DFT results

Rb4MoF10 [Cm]; r²SCAN; principal component of the electric field gradient at the molybdenum site: 8.41 ×10²¹ V/m²; η$_Q$(Mo): 0.19; magnitude of e²qQ/h at the Mo site: 4.48 MHz; frequency of the uppermost Mo NQR line: 1.33 MHz
HfMnPd$_6$ [No. 123]; PBEsol+DMFT; largest persistent d-electron local moment in the paramagnet: 4.142 μ_B; largest instantaneous d-shell magnetic moment: 4.215 μ_B
Sr6CaSn(BO3)6 [R-3]; r²SCAN; slope of ω(P) for the highest-energy phonon: 3.8 cm-1/GPa; Gruneisen parameter of the highest phonon mode: 0.22; minimum phonon Gruneisen parameter with a low-frequency cutoff of 50 cm-1: -0.09; bulk modulus B: 77 GPa
Cs$_3$IrF$_6$ [No. 12]; r²SCAN; energy above the convex hull: 8 meV per atom; E$_{coh}$: 3.94 eV/atom; mass per unit volume: 5.43 g/cm^3; formation energy with SOC: -2.512 eV/atom
hexagonal CuI(10-10)/orthorhombic Te$_2$SO$_7$(010) interface; r²SCAN+rVV10; ideal work of separation: 0.10 J/m2; minimum distance across the interface d$_{min}$: 2.22 Å; interface dipole potential step ΔV: 0.24 eV
Nb$_2$V$_3$B$_6$ [No. 65]; r²SCAN; R(450 nm): 49 %; R(550 nm): 51 %; R(633 nm): 53 %; R(650 nm): 53 %
ordered K$_{0.2}$Na$_{0.8}$Br [No. 166], cell parameters taken from KNa$_4$Cl$_5$; PBEsol; lowest q = 0 optical phonon frequency ν$_{opt}$ (minus sign if imaginary): 53.49 cm^-1
ThCu$_4$Au [No. 216]; r²SCAN; volume: 15.6 Å3/atom
V$_8$W [No. 139]; r²SCAN; mass per unit volume: 7.98 g/cm^3
Hf$_6$CrTe$_2$ [No. 189]; r²SCAN; ΔH$_f$: -0.32 eV/atom
PdIn$_6$Bi$_2$ [No. 189]; r²SCAN+rVV10; wavelength of the dip in R(λ): 670 nm; R$_{min}$ at the reflectivity dip: 74 %
SrTl$_2$O$_2$ [No. 166], sheet, thickness of 2 layers; HSE06+D3; calculated band gap E$_g$: 2.76 eV
Sr$_2$ZnSn$_2$OS$_6$ [No. 113], with r2SCAN cell and atomic positions; r²SCANh; calculated band gap E$_g$: 3.11 eV; vs experiment: band gap = 3.52 eV (tetragonal)
ε-InSe [No. 187], +2.4% strain along the [0001] axis, no transverse cell relaxation; rVV10 (remark: doubtful: differences from other cells or methods may come from unequal k-meshes, smearings or other settings); lowest q = 0 optical phonon frequency ν$_{opt}$ (minus sign if imaginary): 15.04 cm^-1
Nb$_2$Mn$_3$Al [No. 194], double counting: fixed, bands: pbesol, kelvin: 600; PBEsol+DMFT at 600 K with a fixed double counting; proportion of states on the magnetic ions at the poorer edge of the DMFT band gap, defined as 0 if the gap is absent or set by a broad band: 0.00 %
Y2AlSi3 [Fmmm]; r²SCAN; volume: 19.6 Å3/atom
GaVO$_4$ [No. 12], $\mathrm{Ga_{i}}$ center, optimal growth conditions for forming the defect; r²SCAN with HSE06 band edges; defect formation energy of the +3 charge state for E$_F$ at the valence band edge: -4.14 eV; defect formation energy of the +2 charge state for E$_F$ at the valence band edge: -2.03 eV; defect formation energy of the +1 charge state for E$_F$ at the valence band edge: 1.24 eV; defect formation energy of the 0 charge state for E$_F$ at the valence band edge: 4.64 eV
tetragonal AlGaAs$_2$(112) [zincblende (110)] on top of hexagonal Al$_5$C$_3$N(0001); r²SCAN+rVV10 with HSE06 band edges; valence band step from the substrate to the film: -0.06 eV; conduction band step from the substrate to the film: -0.61 eV
BeCdSn$_2$As$_4$ [No. 121]; r²SCAN + spin-orbit coupling (remark: The undoped crystal's own electrons and holes change the coefficient by 10 μV/K or more up to 10¹⁹ per cm³ at 600 K and up to 10²⁰ at 900 K, and the second set's often at heavier doping and lower temperature too. Those values, of which some even have their sign reversed, hang on the gap, and on giving electrons and holes the same relaxation time. r2SCAN usually makes a gap too narrow. HSE06 gives these bands a gap of 0.60 eV); intrinsic Seebeck coefficient at 300 K with DOS scattering: -306 μV K⁻¹; intrinsic Seebeck coefficient at 600 K with DOS scattering: -255 μV K⁻¹; intrinsic Seebeck coefficient at 900 K with DOS scattering: -199 μV K⁻¹
LiTi$_3$Cl$_8$ [No. 8]; r²SCAN+U+rVV10; conduction-band effective mass along b: 0.75 mₑ
chalcopyrite AgGaSe$_2$; PBEsol; calculated minimum direct energy gap: 0.225 eV; vs experiment: band gap = 1.83 eV (chalcopyrite, 300 K)
AgGaGeO4 [I-4]; r²SCAN; powder d$_{eff}$: 1.59 pm/V; maximum SHG coefficient d for parallel pump and harmonic polarizations: 2.17 pm/V; Miller coefficient: 0.122 pm/V
C16H16CdN6O8 [P-1], holes; r²SCAN + spin-orbit coupling (remark: The holes are so heavy that they may hop rather than move in bands, which the calculation assumes); Seebeck coefficient S at T = 600 K and doping concentration 1e+18 cm⁻³: 814 μV K⁻¹; Seebeck coefficient S at T = 600 K and doping concentration 1e+19 cm⁻³: 616 μV K⁻¹; Seebeck coefficient S at T = 600 K and doping concentration 1e+20 cm⁻³: 419 μV K⁻¹; Seebeck coefficient S at T = 600 K and doping concentration 1e+21 cm⁻³: 231 μV K⁻¹
CaZn$_2$As$_2$ [No. 164]; r²SCAN; energy above the convex hull: 0.0 meV per atom; E$_{coh}$: 2.96 eV/atom; mass per unit volume: 5.12 g/cm^3; vs experiment: density = 5.06 g/cm³ (CaAl2Si2 type, X-ray density, X-ray diffraction)
tetragonal SrCrO$_3$ [No. 123]; r²SCAN+U; magnetic moment: 0.00 Bohr magnetons per atom
K$_3$Ag$_3$MgBr$_8$ [No. 166]; r²SCAN+rVV10 shifted to the HSE06 gap; n(0): 1.81; optical dielectric constant: 3.29; index of refraction n for 589 nm light: 1.85; long-wavelength Δn: 0.021; birefringence (λ = 589 nm): 0.025; Abbe number V$_d$: 32
K$_2$TeF$_6$ [No. 136]; r²SCAN; ΔH$_f$: -2.59 eV/atom
Fe$_{11}$Ga$_{13}$O$_{32}$ [No. 2]; HSE06; calculated band gap E$_g$: 1.04 eV
Hf4ZnGaN2 [P-6m2], +3% uniaxial strain along [11-20], other dimensions held; r²SCAN; nearest-neighbor distance averaged over all atoms: 2.391 Å; minimum first-shell distance around N: 2.216 Å; longest N bond length in the first coordination shell: 2.269 Å
Ag$_2$SiO$_3$ [No. 19], absolute temperature 300 K; r²SCAN; upper cut-off frequency enclosing 50% of the integrated spectral thermal conductivity κ(ω): 42 cm^-1; upper cut-off frequency enclosing 90% of the integrated spectral thermal conductivity κ(ω): 424 cm^-1
C$_{20}$H$_{22}$Br$_2$N$_2$O$_2$ [No. 2]; r²SCAN+rVV10; calculated min. direct gap: 2.52 eV
MoSeS [No. 164], $\mathrm{Se_{Mo}}$ center; r²SCAN+rVV10 with HSE06 band edges (remark: further charges may be stable); E$_{ZPL}$ (electron capture, initial charge 0): 0.68 eV; reorganization energy for electron capture by the q = 0 defect: 0.07 eV; emission peak energy for radiative electron capture in charge state 0: 0.61 eV; emission linewidth at 300 K for electron capture by the 0 charge state: 0.14 eV